With r2SCAN meta-GGA, we obtain for CaNb2O6 (C2/m) a Frohlich constant for electrons of 3.22, an electron polaron binding energy Ep of 247 meV, a polaron mass for electrons of 3.3 m_e, a Frohlich coupling strength for holes of 3.61, a binding energy of the hole polaron of 292 meV and a mean polar LO phonon energy of 75 meV.
With r2SCAN meta-GGA, we obtain for Ca3AuO (Pm-3m) an unscreened Drude plasma frequency ħω_p of 3.81 eV, a lowest volume plasmon energy Ep of 2.18 eV, an optical transparency window width ΔE above the plasmon of 0.00 eV, a localised surface plasmon Q factor (−ε1/ε2) for 633 nm light of 1.7, a percentage of solar radiation absorbed by an opaque slab of 42 % and a light transmittance τv of a 10 nm layer of 84 %.